Computed values

GaInO3 (No. 148); PBEsol; unit cell volume (hexagonal axes): 336.0 Å³; number of atoms in the cell: 30
YTiIr2 (No. 123); HSE06; unit cell volume (4 atoms): 68.36 Å³
BeZn3S4 (No. 115); PBEsol; cell volume: 143.0 Å³; number of atoms in the cell: 8
Tl2HgTiTe4 (No. 121); r2SCAN+rVV10; cell volume V: 507.7 Å³; number of formula units Z: 2
LaNiIn4 (Cmcm); r²SCAN; cell volume V (Z = 4): 551.5 Å³
Li2WMo3N6 (No. 193); r²SCAN; unit cell volume (24 atoms): 225.6 Å³
HfTaN2 (No. 123); r²SCAN; conventional cell volume (4 atoms): 44.32 Å³
Ag2CdSiTe4 (No. 40); r²SCAN; unit cell volume: 1017 Å³; number of atoms in the cell: 32; volume per atom: 31.80 Å³
Zr6NiPb2 (P-62m); r²SCAN; volume of the unit cell (Z = 1): 198.5 Å³
Hf3Zr2N4 (No. 12); r²SCAN; unit-cell volume (18 atoms): 234.7 Å³
Ba3Cr2WO9 (R-3m); r2SCAN+U+rVV10; cell volume V (hexagonal axes, Z = 3): 616.0 Å³; volume per atom: 13.69 Å³
In4TeSe2S (No. 8); LDA; cell volume (16 atoms): 455.1 Å³